Calculations on Y5GeBi4 in I4/m with r²SCAN+rVV10 yield an ε″ (interband, 3 eV) of 11 and an ε″ (interband, 5 eV) of 9.1.